{"formula": "SnFe₃Li₂O₈", "sg": "Cc", "xc": "r²SCAN+U", "rms displacement at 298 K (Sn, a) [Å]": 0.064, "rms displacement at 298 K (Sn, b) [Å]": 0.061, "rms displacement at 298 K (Sn, c) [Å]": 0.056, "rms displacement at 298 K (O, a) [Å]": 0.076, "rms displacement at 298 K (O, b) [Å]": 0.074, "rms displacement at 298 K (O, c) [Å]": 0.075}
{"formula": "X2-LSO", "xc": "r2SCAN meta-GGA", "rms displacement at 298 K (Lu, a) [Å]": 0.066, "rms displacement at 298 K (Lu, b) [Å]": 0.069, "rms displacement at 298 K (Lu, c) [Å]": 0.064, "rms displacement at 298 K (Si, a) [Å]": 0.062, "rms displacement at 298 K (Si, b) [Å]": 0.061, "rms displacement at 298 K (Si, c) [Å]": 0.068}